Task: estimate the r2SCAN result for SrMg₁₁Pt (C2/m).
Answer: cell volume (Z = 2) 599.6 Å³

Task: estimate the PBEsol result for Be₄TeSe₃ (Amm2).
Answer: unit cell volume 303.8 Å³, number of formula units Z 2 and volume per atom 18.99 Å³

Q: What does PBE give for BaSrHf2O6 (Amm2)?
A: The cell volume is 291.7 Å³ and the number of formula units Z is 2.

Q: What does PET-OMat-S (machine-learned potential) give for Hf8InGa3C4 (Imm2)?
A: The unit cell volume is 538.0 Å³ and the number of formula units Z is 2.

Q: What does r2SCAN give for famatinite Cu₃SbS₄ (I4̄2m)?
A: The volume of the conventional unit cell is 309.8 Å³ and the number of atoms in the cell is 16.

Task: estimate the r2SCAN result for La5ZnPb3 (P63/mcm).
Answer: cell volume (Z = 2) 582.5 Å³ and volume per atom 32.36 Å³

Task: estimate the r2SCAN result for Fe5Sn (P-3m1).
Answer: volume of the unit cell 79.58 Å³, number of formula units Z 1 and volume per atom 13.26 Å³

Q: What does PBEsol give for BiScH₆ (Fm3̄m)?
A: The unit cell volume is 531.6 Å³, the number of atoms in the cell is 32 and the volume per atom is 16.61 Å³.